compound	symmetry	method	result
intermetallic Sc<sub>4</sub>NiPt<sub>2</sub>Ag	R-3m	r²SCAN	average Bader volume of Sc 10.7 Å3; average Bader volume of Ni 19.6 Å3; average Bader volume of Pt 28.4 Å3; average Bader volume of Ag 22.3 Å3
Sr<sub>2</sub>SiS<sub>4</sub>	Pnma	r2SCAN+rVV10	average Bader volume of Sr 19.7 Å3; average Bader volume of Si 5.8 Å3; average Bader volume of S 36.7 Å3